First-principles data

Calculations on the (001) surface of alpha-PdBi2 in C2/m (ending in Bi over Bi and Pd) with r²SCAN yield an outer atoms move out from slab middle (Bi) of -0.12 Å.
Calculations on BaPd$_4$Si$_4$ in I4/m with r²SCAN yield a calculated band gap of 0.00 eV.
With HSE06, we obtain for WPt$_2$Co in Cmcm (at 2 GPa) a calculated band gap of 0.00 eV.
Calculations on Y$_2$Ag$_2$Te$_3$Se in Cm with r²SCAN yield a volume of 28.5 Å³ per atom.
With r²SCAN, we obtain for a (011) slab of Ba$_2$SrPt in Pnna (terminated by a half-occupied layer of Sr, with Ba beneath) a surface energy of 0.36 J/m².
Calculations on ScAl3 on 3C-SiC(001) with r²SCAN yield an interface energy of 1.84 J/m².
Calculations on NbVO$_5$ in Pmn2$_1$ (+2.4% biaxial strain in the (001) plane, other dimensions held) with PET-MAD-S 1.6 (machine-learned potential) yield an energy relative to the unstrained cell of 10.00 meV/atom and a mean in-plane stress, positive in tension of 4.741 GPa.
With r²SCAN+U, we obtain for Rb$_4$Mg$_3$MnF$_{12}$ in Im$\bar{3}$m a distance to the next valence band of its spin of 0.00 eV and a distance to the valence top of the other spin of 2.42 eV.